Computed values

At the HSE06 level, MnScF7 (P21) shows a calculated bandgap of 4.72 eV.
According to r²SCAN, tetragonal NbGaSr₂O₆ (I4/m) has a V_zz(Sr) of -2.22 ×10²¹ V/m², a η_Q(Sr) of 0.00, a Sr quadrupolar coupling magnitude of 16.4 MHz, a frequency of the uppermost Sr NQR line of 2.73 MHz, a V_zz(Ga) of 0.34 ×10²¹ V/m² and a η_Q(Ga) of 0.00.
According to HSE06 + spin-orbit coupling, holes in matlockite-type CaHBr has a S (300 K, doping 1e+18 cm⁻³) of 538 μV K⁻¹, a S (300 K, doping 1e+19 cm⁻³) of 342 μV K⁻¹, a S (300 K, doping 1e+20 cm⁻³) of 166 μV K⁻¹ and a S (300 K, doping 1e+21 cm⁻³) of 89 μV K⁻¹.
According to r²SCAN, ScInS2 (R-3m) has an elastic tensor component C11 of 100 GPa, an elastic tensor component C12 of 26.7 GPa, an elastic tensor component C13 of 28.7 GPa, an elastic tensor component C33 of 105 GPa, an elastic tensor component C44 of 23.4 GPa and an elastic tensor component C14 of 8.7 GPa.
At the r²SCAN level, Hf2PdAu6 (C2/m) shows a spectral reflectance R(λ) at 450 nm of 47 %, a spectral reflectance R(λ) at 550 nm of 49 %, a spectral reflectance R(λ) at 633 nm of 51 % and a spectral reflectance R(λ) at 650 nm of 52 %.
At the r²SCAN level, Ce4Y2O11 (P-4m2) shows a VB1–VB2 splitting of 0.03 eV.
According to r²SCAN, Ba2SnN2 (Cmce) has a N 2p electron count per atom (filled states) of 4.5 and a centroid of the occupied N 2p PDOS (E_F = 0) of -1.91 eV.
At the r²SCAN level, rhombohedral Pt₆HfSc (R3̄m) shows a density ρ of 18.20 g/cm^3, an E_compound − E_competing phases of -4 meV per atom, an atomization energy per atom of 6.71 eV/atom and an electronic DOS g(E_F) of 0.42 per eV per atom.
At the r²SCAN level, orthorhombic La₃O₂F₅ (Pnma) shows an elastic tensor component C11 of 94.5 GPa, an elastic tensor component C12 of 20.6 GPa, an elastic tensor component C13 of 48.1 GPa, an elastic tensor component C22 of 116 GPa, an elastic tensor component C23 of 42.4 GPa and an elastic tensor component C33 of 128 GPa.
According to PBEsol, with HSE06's band energies, zinc-blende BeSe (carriers: holes) has a hole mobility along the highest-mobility axis (full matrix elements) of 260 cm²/(V s), a p-type weighted mobility μ_p(m_d*/m_0)^(3/2) of 220 cm²/(V s), a hole momentum relaxation time of 82 fs, an abs(S) at n_h = 10¹⁸ cm⁻³ (same model) of 430 μV K⁻¹, an acoustic-phonon contribution to the hole resistivity, to the nearest 5% of 25 % and a m*_DOS,h (HSE06 bands) of 0.90 m₀.
According to PET-MAD-S 1.6 (machine-learned potential), Cu3ZnAl2 (Immm) has a heat of formation of -0.18 eV/atom.
At the r²SCAN level, monoclinic Sn₂Au₇Ag₃ (P2/m) shows an Ag 4d projected DOS at the Fermi level (states/eV per Ag atom) of 0.050, an Au 5d projected DOS at the Fermi level (states/eV per Au atom) of 0.10, a Sn 5s projected DOS at the Fermi level (states/eV per Sn atom) of 0.10 and a Sn 5p projected DOS at the Fermi level (states/eV per Sn atom) of 0.57.
At the r²SCAN level, hexagonal V₄C₂SbS (P6̄m2) shows an average Bader charge of V of 1.35 e, an average Bader charge of C of -1.80 e, an average Bader charge of Sb of -0.65 e and an average Bader charge of S of -1.16 e.
According to r²SCAN, Cu2TiS3 (C2/m) has a root-mean-square displacement of Cu along one axis at 298 K of 0.128 Å, a root-mean-square displacement of Ti along one axis at 298 K of 0.091 Å and a root-mean-square displacement of S along one axis at 298 K of 0.091 Å.
At the r²SCAN level, LaGdHf2O7 (Imma) shows a CBM effective mass of 11.00 m₀.
According to r2SCAN shifted to the HSE06 gap, monoclinic TiCaBaO₄ (P2₁/m) has a refractive index at 589 nm for light polarized along b of 1.83, a refractive index at 589 nm at 16° to the c axis of 1.90 and a refractive index at 589 nm for light polarized at 34° to a of 1.92.
According to r2SCAN+rVV10, triclinic InHg₂AgBr₄ (P1) has a calculated smallest valence-to-conduction band separation at the same k-point of 1.24 eV and a calculated electronic band gap E_g with SOC included of 1.15 eV.
At the EAM (force field) level, Heusler AlCo₂Ti (Fm3̄m) (under biaxial strain of +3.6% in the (001) plane) (remark: without LO-TO splitting) shows a highest Γ-point phonon frequency of 302 cm⁻¹.
According to r²SCAN, YCuSe2 (C2/m) has a G of 28.5 GPa, an E-modulus of 73.2 GPa, a Poisson's ratio (μ) of 0.28, a density ρ of 5.56 g/cm^3, a bulk modulus (K) of 55.0 GPa and a Ranganathan–Ostoja-Starzewski anisotropy index of 0.61. In the lab, YCuSe2 (trigonal, P-3) shows a density of 5.57 g/cm³ (X-ray).
According to r2SCAN with HSE06 band edges, C on N's site in SrMg3TiN4 (I41/a) (site 16f at 0.08 0.08 0.69) has a zero-phonon energy for electron capture at a centre of charge 0 of 2.14 eV, a lattice relaxation energy for electron capture by the 0 charge state of 0.59 eV, an average phonon energy ⟨ħω⟩ for electron trapping at a defect of charge 0 of 64 meV, a lower bound on the Huang–Rhys factor S for electron capture in charge state 0 of 9.1, a classical nonradiative multiphonon (NMP) barrier for electron capture in charge state 0 of 1.03 eV and a photoluminescence peak energy for radiative recombination of a conduction-band electron with the defect in charge state 0 of 1.55 eV.
At the r2SCAN+rVV10 level, cubic BaSnO₃(110) with a rhombohedral Ba₂BiSbO₆(112̄0) overlayer shows a work of separation (WoS) of 2.60 J m⁻², a shortest nearest-neighbour distance across the interface of 2.02 Å and an interfacial dipole shift of -0.287 eV.
At the r2SCAN+rVV10 level, tetragonal BiBaTe₂F (P4/nmm) shows a Te 5s electron count per atom (filled states) of 1.8, a centre of gravity of the occupied Te 5s states with respect to the top of the valence band of -10.06 eV, a Te 5p electron count per atom (filled states) of 4.6, a centre of gravity of the occupied Te 5p states with respect to the top of the valence band of -1.44 eV, a F 2p electron count per atom (filled states) of 5.7 and a centre of gravity of the occupied F 2p states with respect to the top of the valence band of -4.73 eV.
According to r2SCAN+rVV10, triclinic InAsSe₃S (P1) has a heat of formation of -0.27 eV/atom.
According to r²SCAN, CaZrIr2 (P4/mmm) has a DOS at the Fermi level of 0.31 per eV per atom.
According to r²SCAN, cubic SnPtCe (F4̄3m) has a G of 38 GPa and an E-modulus of 101 GPa.
At the HSE06 level, antimony at the germanium position in tetragonal Er₂Ge₂O₇ (remark: 4f levels left out) shows a charge-state transition level (-/+) referenced to the VBM of 3.79 eV and a charge-state transition level (-/+) under the CBM of 1.98 eV.
According to r²SCAN, Sc4TiS8 (R-3m) has a r²SCAN fraction of the positive part of CTE(300 K) compensated by modes with γ_i < 0 of 0.00 % and a direction-averaged CLTE at 300 K (full QHA with r2SCAN) of 22.8 ppm/°C.
According to r2SCAN+rVV10 shifted to the HSE06 gap, monoclinic RbGeVTe₃ (P2₁/m) has a calculated absorption onset relative to the band gap of 0.26 eV, a photon energy at which the direct absorption coefficient reaches 10 μm⁻¹ of 1.31 eV, a direct absorption coefficient at 589 nm of 22 per μm and an ideal PCE at 0.5 μm absorber thickness (direct transitions only) of 10.1 %.
According to r²SCAN, tetragonal AgNi₂Y₃ (P4/mmm) has a real part of the dielectric function at 633 nm of -2.3 and an imaginary relative permittivity (2nk) at 633 nm of 8.5.
At the r2SCAN+rVV10 shifted to the HSE06 gap level, C10H20CuN2O6 (P21/c) shows a long-wavelength refractive index of 1.53, an electronic dielectric constant of 2.33, a n(589 nm) of 1.54, a birefringence in the long-wavelength limit of 0.097, a birefringence (λ = 589 nm) of 0.103 and a constringence of 68.
At the HSE06 level, tetragonal Na₄K₄SOSe₂ (I4mm) shows a maximum phonon frequency at Γ (simulation cell) of 283.9 cm⁻¹.
At the r2SCAN with hybrid band edges level, a La₀.₇Sr₀.₃O₁.₃₅/GaN stack (remark: a learned potential made the glass; this method failed a lab check: barrier for electrons) shows a CBM of La₀.₇Sr₀.₃O₁.₃₅ relative to GaN of 1.57 eV.